First-principles data

| compound | space group | functional | magnetic moment per formula unit [μB] |
|---|---|---|---|
| Y2Cu3Al5 | Ibam, orthorhombic | DFT-r2SCAN | 0.00 |